r²SCAN+U gives La4NiCo3O12 (P-1) an elastic constant (C24) of 0.4 GPa, an elastic constant (C25) of -4.0 GPa, an elastic constant (C26) of -3.9 GPa, an elastic constant (C34) of -3.9 GPa, an elastic constant (C35) of 2.6 GPa and an elastic constant (C36) of -1.6 GPa.
r2SCAN predicts that HfCo (Immm) has a states at the Fermi level per eV per atom of its element (Hf 5d) of 0.50 and a states at the Fermi level per eV per atom of its element (Co 3d) of 0.32.
PBEsol gives YAl (Cmcm) a volume of 24 Å³/atom.
r2SCAN predicts that a film of ErS on AlGaN2(0001) has an interface energy of 0.06 J/m².
r2SCAN predicts that Sr2CoGa2O6 (C2/m) has a volume of 14 Å³/atom.
r2SCAN predicts that NaSb3F10 (P63) has a mean electron effective mass of 2.40 m_e.
HSE06 + spin-orbit coupling gives electrons in Li2TaNbO6 (R3) a Seebeck coefficient at 600 K (doping 1e+18 per cm³) of -801 μV/K, a Seebeck coefficient at 600 K (doping 1e+19 per cm³) of -603 μV/K, a Seebeck coefficient at 600 K (doping 1e+20 per cm³) of -405 μV/K and a Seebeck coefficient at 600 K (doping 1e+21 per cm³) of -213 μV/K.
r2SCAN gives the (110) facet of Sr2CaAg2 (P4/mbm) (a half-occupied layer of Ca termination above Sr) a work function of 2.7 eV.
r²SCAN+rVV10 shifted to the HSE06 gap gives C7H7ClN2 (Cc) a refractive index at 589 nm (at 35° from c) of 1.58, a refractive index at 589 nm (along b) of 1.95 and a refractive index at 589 nm (at 30° from a) of 2.01.
HSE06 predicts that interstitial Al in Al4SiO8 (C2/m) (remark: further charges may be stable) has a transition level above valence band (+3/+1) of 4.21 eV, a transition level below conduction band (+3/+1) of 2.42 eV, a transition level above valence band (+1/0) of 6.55 eV and a transition level below conduction band (+1/0) of 0.08 eV.
r2SCAN gives RhPtCu2 (C2/m) (remark: metallic, and in good metals electrons carry most of the heat) a bulk over shear modulus of 2.53, a longitudinal sound speed of 4.97 km/s, a transverse sound speed of 2.52 km/s, a mean sound speed of 2.83 km/s, a Debye temperature of 356 K and a minimum lattice thermal conductivity of 1.0 W/(m K).
r²SCAN+rVV10 gives Ba2Pt4BiSb3 (P-4m2) a permittivity at 633 nm (ε1) of -3.4 and a permittivity at 633 nm (ε2) of 13.
r2SCAN gives ZnCr5Se8 (F-43m) a magnetisation of 0.63 T and a spin polarisation at Fermi level of 100 %.
r2SCAN gives YMg2Au2 (P2_1/m) a plasma frequency of 4.12 eV, a rms Fermi velocity of 5.66 ×10⁵ m/s, a resistivity times mean free path of 18.2 ×10⁻¹⁶ Ω m², a lowest plasma frequency of 3.62 eV, a highest plasma frequency of 4.51 eV and a resistivity times mean free path along best axis of 15.7 ×10⁻¹⁶ Ω m².
r2SCAN predicts that BaMgAlSn2 (I-4m2) (+1.5% shear, axes [001] and [100]) (remark: without LO-TO splitting) has a highest zone-center phonon frequency of 245 cm-1.
r2SCAN gives Ba2Ag3AuZn4 (P-4m2) a width of hyperbolic range of 0.00 eV and a mean interband ε2 from 800 to 2500 nm of 37.